Calculated properties

HSE predicts that tetragonal La2Sb2TeS (No. 99) has a computed E_gap of 0.00 eV. r²SCAN gives monoclinic BaZrSi2O7 (No. 5) a single-crystal elastic constant C44 of 90.7 GPa, a single-crystal elastic constant C55 of 82.9 GPa, a single-crystal elastic constant C66 of 46.5 GPa, a single-crystal elastic constant C15 of -10.0 GPa, a single-crystal elastic constant C25 of 43.0 GPa and a single-crystal elastic constant C35 of 13.0 GPa. GGA-PBEsol predicts that CsBaF3 (R3c) has an effective mass of electrons of 0.48 m_e. r²SCAN predicts that cubic Sc6Al2N (No. 225) has a density of electronic states at ε_F of 0.90 per eV per atom. r²SCAN with HSE06 band edges gives ruthenium substituting for zirconium (Ru_{Zr}) in monoclinic zirconia (at the defect's most favorable μ limit) (remark: further charges may be stable) an energy of formation for net charge -1 with the electron chemical potential at the VBM of 4.46 eV, an energy of formation for net charge -2 with the electron chemical potential at the VBM of 8.40 eV and an energy of formation for net charge -3 with the electron chemical potential at the VBM of 13.28 eV. HSE predicts that tetragonal Cs2PdH4 (No. 136) has a computed minimum direct band gap of 4.22 eV and a computed electronic band gap E_g with SOC included of 4.18 eV. r²SCAN predicts that tetragonal YZr2N3 (No. 129) (spin-orbit: if heavy) has a logarithmic average phonon frequency ω_log in r2SCAN, including any spin-orbit correction of 26.9 meV, an intrinsic London penetration depth of 42 nm, a r2SCAN superconducting coherence length in the clean limit, including any spin-orbit correction of 54 nm, a r2SCAN pairing gap variation over the Fermi surface, with spin-orbit correction if any of 80 % and a λ_ep⟨(ħω)²⟩ in r²SCAN, including any correction for spin–orbit coupling of 1046 meV². HSE06+D3 gives a nanosheet of monoclinic Mo2SSeTe2 (No. 8) (4-layer) a cleavage energy of 0.37 J m-2. HSE predicts that orthorhombic Cs2NaAlAs2 (No. 72) has a computed minimum direct band gap of 2.29 eV and a computed electronic band gap E_g with SOC included of 2.08 eV. HSE gives monoclinic NaTl2VCl6 (No. 12) a magnitude of the largest V magnetic moment within atomic spheres of 1.75 Bohr magnetons. r²SCAN predicts that monoclinic SrRhF5 (No. 15) has an energy separation between the two highest valence bands of 0.00 eV. HSE gives SrCa5Se6 (C2/m) a computed E_gap of 3.02 eV. PET-MAD-S 1.6 (machine-learned potential) predicts that rhombohedral In2Ga3N4Sb (No. 160) has a ΔE_f of -0.13 eV/atom. r²SCAN gives the (101) tetragonal Ti8N5 surface (No. 115) (outermost layer Ti2N, subsurface Ti2N2) a WF of 2.92 eV. r²SCAN+rVV10 gives orthorhombic Ba5RhSb2 (No. 55) a mean Bader atomic volume of barium of 31.5 Å^3, a mean Bader atomic volume of rhodium of 42.7 Å^3 and a mean Bader atomic volume of antimony of 53.5 Å^3. r²SCAN predicts that monoclinic Sc6SnAs2S3 (No. 12) (remark: metallic, and in good metals electrons carry most of the heat) has a bulk/shear modulus ratio of 1.59, a compressional wave velocity of 6.05 km/s, a transverse acoustic velocity of 3.54 km/s, an average acoustic velocity of 3.92 km/s, a Θ_D of 431 K and a κ_L,min of 0.99 W/(m·K).